- intermetallic Ti2Co3Cu (R-3m, no. 166): PBEsol cell volume V (hexagonal axes, Z = 3) 217.3 Å³
- Ba2Li2STeF2 (P4mm, no. 99): rev-vdW-DF2 unit cell volume 176.0 Å³, number of atoms in the cell 8
- intermetallic HfFeGa5 (P4/mmm, no. 123): PBEsol volume of the unit cell (Z = 1) 108.7 Å³
- magnesium pyrovanadate (C2/m, no. 12): r2SCAN cell volume 264.2 Å³, number of formula units Z 2
- InAlGa2As2Sb2 (Pm, no. 6): PET-OMAD-S (machine-learned potential) cell volume V 215.9 Å³, number of formula units Z 1
- Pb5S3Se2 (I4/mmm): r²SCAN+rVV10 unit cell volume 546.6 Å³, number of formula units Z 2, volume per atom 27.33 Å³
- Ca2SnO4 (Pbam): PBEsol volume of the conventional unit cell (Z = 2) 180.8 Å³
- V6O13 (C2/m): r²SCAN+U+rVV10 volume of the conventional unit cell (Z = 2) 431.7 Å³, volume per atom 11.36 Å³
- Pd2GeSi (P21, no. 4): PBEsol cell volume 119.2 Å³, number of formula units Z 2
- lead sulfide (Cmcm, no. 63): r²SCAN+rVV10 volume of the conventional unit cell 207.1 Å³, number of formula units Z 4, volume per atom 25.88 Å³
- indium scandium nitride (In3ScN4) (Pm, no. 6): LDA unit-cell volume 119.1 Å³, number of formula units Z 1
- intermetallic Ir2CuAl (Fm-3m, no. 225): LDA unit-cell volume 206.1 Å³, number of atoms in the cell 16